* Sc<sub>3</sub>Sn<sub>2</sub> in Pnma: r²SCAN D<sub>calc</sub> 4.96 g/cm^3, energy relative to competing phases 116 meV/atom, cohesive energy of the solid 4.35 eV atom⁻¹, DOS at the Fermi level 0.39 per eV per atom